Computed values

| Compound | Space group | Case | Functional | Remark | Result |
|---|---|---|---|---|---|
| tetragonal BaZrP | P4/nmm | - | r2SCAN+rVV10 | - | average volume per atom 31.5 Å³ per atom |
| Na2SbAsO6 | Imma | - | DFT (r2SCAN) | - | average volume per atom 12.2 Å³ per atom |
| Ta3CoB4 | Amm2 | - | DFT (r2SCAN) | - | mass per unit volume 13.00 g/cm³; signed distance to the hull of all other phases (positive above) 43 meV per atom; energy of cohesion 7.38 eV/atom; density of states at the Fermi level 0.31 per eV per atom |
| MgSiF6 | Pn-3 | - | DFT (r2SCAN) | - | average volume per atom 11.6 Å³ per atom |
| trigonal Li3SmSb2 | P-3m1 | substitutional Yb on the Sm site, under the most favorable growth conditions for the defect | r2SCAN with HSE06 band edges | further charges may be stable; Its formation energy is below zero at every Fermi level, so either the crystal takes up this defect in bulk, or a competing phase that would limit it isn't listed | defect formation energy ΔH_D,q (q = -1, E_F = E_V) -0.15 eV |
| orthorhombic SrPdAs2 | Cmcm | - | DFT (r2SCAN) | - | Fermi-level density of states 0.31 per eV per atom |
| hexagonal SrCu2Al | P63/mmc | - | hybrid DFT (HSE06) | - | softest optical mode frequency at q = 0 (negative if unstable) 44.10 1/cm |
| hexagonal potassium chloride | P63/mmc | - | DFT (r2SCAN) | - | softest optical mode frequency at q = 0 (negative if unstable) 67.38 1/cm |
| monoclinic Sr3Ni2Sb4 | C2/m | - | r2SCAN+rVV10 | - | N_4d(E_F) of Sr in states/(eV·Sr atom) 0.16; N_3d(E_F) of Ni in states/(eV·Ni atom) 0.39; N_5s(E_F) of Sb in states/(eV·Sb atom) 0.016; N_5p(E_F) of Sb in states/(eV·Sb atom) 0.26 |
| orthorhombic Sc3TaO7 | C2221 | - | SevenNet-l3i5 (machine-learned potential) | - | average volume per atom 12.0 Å³ per atom |
| monoclinic RbK2AcCl6 | P21/c | - | r2SCAN+rVV10 | - | mean Rb Bader volume 28.0 Å3; mean K Bader volume 22.2 Å3; mean Ac Bader volume 24.4 Å3; mean Cl Bader volume 38.4 Å3 |
| Ca2BiGaO6 | P21/c | - | DFT (r2SCAN) | - | C44 94.2 GPa; C55 70.2 GPa; C66 69.3 GPa; C15 4.0 GPa; C25 10.6 GPa; C35 -12.9 GPa |
| NaTl3Pu2Se6 | C2/m | - | r2SCAN+rVV10 shifted to the HSE06 gap | - | calculated absorption onset relative to the band gap 0.14 eV; E_onset (direct absorption, α = 10/μm) 1.40 eV; direct-transition absorption coefficient α(589 nm) 21 per μm; theoretical maximum power conversion efficiency of a 0.5 μm thick solar cell from direct absorption 24.5 % |
| orthorhombic Ca2RhCuSn4 | Amm2 | Sn-119 Moessbauer spectrometry | DFT (r2SCAN) | - | mean IS (vs. CaSnO3 or SnO2) 2.05 mm/s |
| cubic Ca3Al2Si3O12 | Ia-3d | missing Al atom, under the most favorable growth conditions for the defect | r2SCAN with HSE06 band edges | further charges may be stable | defect formation energy ΔH_D,q (q = -2, E_F = E_V) 10.75 eV; defect formation energy ΔH_D,q (q = -3, E_F = E_V) 13.77 eV |
| arsenopyrite-type RuSbTe(001) slab | - | - | DFT (r2SCAN) | - | surface energy per unit area 0.86 J/m² |
| rhombohedral Sr2TeBr2 | R-3m | - | mBEEF | - | direction-averaged hole mass m_h (harmonic mean) 0.849 m₀ |
| cubic ScMoF6 | Fm-3m | - | r2SCAN+U | - | energy offset ΔE to the next same-spin valence band 0.04 eV |
| tetragonal lanthanum vanadate | I41/amd | O self-interstitial | hybrid DFT (HSE06) | - | charge-state transition level (+1/0) referenced to the VBM 0.95 eV; charge-state transition level (+1/0) under the CBM 3.63 eV; charge-state transition level (0/-2) referenced to the VBM 3.58 eV; charge-state transition level (0/-2) under the CBM 1.00 eV |
| orthorhombic Zr6RhS2 | Pnnm | - | DFT (r2SCAN) | - | average volume per atom 19.5 Å³ per atom |
| triclinic C14H20CuN4O12Zn(-111) slab | P-1 | H termination above H, O, H2O2, H and C2H | r2SCAN+rVV10 | - | H surface-atom displacement along the outward normal, referenced to the slab center -0.05 Å |
| triclinic BiMnNbO5 | P-1 | - | r2SCAN+U | - | mean-field ordering temperature 17 K; T_CW -12 K; energy width of the spin-wave spectrum 2.4 meV; maximum spin-wave velocity 1.0 km/s; min. magnon speed 0.11 km/s |
| monoclinic Ca8Ru3N8 | C2/m | - | DFT (r2SCAN) | - | average volume per atom 16.4 Å³ per atom |
| P-3m1 ThCu2P2(0001) on P63/m Si3N4(0001) | - | - | r2SCAN+rVV10 | - | work of separation 1.85 J/m²; shortest nearest-neighbour distance across the interface 1.97 Å; interfacial dipole shift -1.26 eV |